Calculations on Cd₂PF (space group I4₁/amd, #141) with r2SCAN+rVV10 yield a cell volume of 284.5 Å³ and a number of atoms in the cell of 16. Calculations on Fe₃Au (space group P4/mmm, #123) with r2SCAN yield a unit-cell volume of 53.80 Å³ and a number of formula units Z of 1. With HSE06, we obtain for KCo4O8 (space group P21/m) a conventional cell volume (Z = 2) of 251.2 Å³ and a volume per atom of 9.660 Å³. Calculations on Er3Rh3Ga8 (space group Immm) with r2SCAN yield a cell volume V (Z = 2) of 490.3 Å³ and a volume per atom of 17.51 Å³. With PBEsol, we obtain for SrYSi₄ (space group I4̄m2, #119) a unit cell volume (Z = 2) of 245.5 Å³. Calculations on wurtzite InP (space group P6₃mc, #186) with GFN1-xTB (tight binding) yield a volume of the unit cell (4 atoms) of 106.8 Å³. With LDA, we obtain for HgZnSSe (space group R3m) a cell volume V (hexagonal axes, 24 atoms) of 557.2 Å³. Calculations on Cd₃HgSb₄As₄ (space group R3m, #160) with r2SCAN-L yield a volume of the conventional unit cell (hexagonal axes, 36 atoms) of 968.8 Å³.